DFT results

Within r²SCAN, Sc8PTe4S3 (R-3m) is found to have an energy above the hull (EAH) of 42 meV atom⁻¹, a cohesive energy of the solid of 5.03 eV/atom, a density of states at the Fermi level of 0.36 per eV per atom, a band-structure Sommerfeld coefficient γ_band of 13.8 mJ/(mol K²), a D_calc of 4.82 g cm⁻³ and a formation energy per atom including spin-orbit coupling of -1.676 eV/atom.

Within r2SCAN+rVV10, La7SiBi2N2 (I4/mmm) is found to have an energy above the hull (EAH) of 30 meV atom⁻¹, a cohesive energy of the solid of 5.23 eV/atom, a density of states at the Fermi level of 0.75 per eV per atom, a band-structure Sommerfeld coefficient γ_band of 21.1 mJ/(mol K²), a D_calc of 7.23 g cm⁻³ and a formation energy per atom including spin-orbit coupling of -1.129 eV/atom.

Within r2SCAN+rVV10, Y10B2Br15 (P-1) is found to have an energy above the hull (EAH) of 0.0 meV atom⁻¹, a cohesive energy of the solid of 4.67 eV/atom, a density of states at the Fermi level of 0.31 per eV per atom, a band-structure Sommerfeld coefficient γ_band of 19.7 mJ/(mol K²) and a D_calc of 4.65 g cm⁻³.

Ti3NiPd2 (Cmmm) was studied in r²SCAN, where its energy above the hull (EAH) equals 50 meV atom⁻¹, its cohesive energy of the solid equals 4.94 eV/atom, its density of states at the Fermi level equals 0.96 per eV per atom, its band-structure Sommerfeld coefficient γ_band equals 13.62 mJ/(mol K²) and its D_calc equals 7.79 g cm⁻³.

Hf2MoAl (P4/mmm) was studied in r²SCAN, where its energy above the hull (EAH) equals 0.0 meV atom⁻¹, its cohesive energy of the solid equals 5.81 eV/atom, its density of states at the Fermi level equals 0.51 per eV per atom, its band-structure Sommerfeld coefficient γ_band equals 4.84 mJ/(mol K²), its D_calc equals 10.72 g cm⁻³ and its formation energy per atom including spin-orbit coupling equals -0.328 eV/atom.

Tl3U3TcS8 (R-3m) was studied in r2SCAN+rVV10, where its energy above the hull (EAH) equals 119 meV atom⁻¹, its cohesive energy of the solid equals 4.91 eV/atom, its density of states at the Fermi level equals 0.35 per eV per atom, its band-structure Sommerfeld coefficient γ_band equals 12.3 mJ/(mol K²), its D_calc equals 7.10 g cm⁻³ and its formation energy per atom including spin-orbit coupling equals -1.127 eV/atom.

Within r2SCAN+U, La4CuMn3O12 (P-1) is found to have an energy above the hull (EAH) of 0.0 meV atom⁻¹, a density of states at the Fermi level of 0.11 per eV per atom, a band-structure Sommerfeld coefficient γ_band of 5.2 mJ/(mol K²) and a D_calc of 6.81 g cm⁻³.

Within r²SCAN, Sc6GaSn2 (P-62m) is found to have an energy above the hull (EAH) of 0.0 meV atom⁻¹, a cohesive energy of the solid of 4.36 eV/atom, a density of states at the Fermi level of 0.46 per eV per atom, a band-structure Sommerfeld coefficient γ_band of 9.81 mJ/(mol K²), a D_calc of 4.62 g cm⁻³ and a formation energy per atom including spin-orbit coupling of -0.635 eV/atom.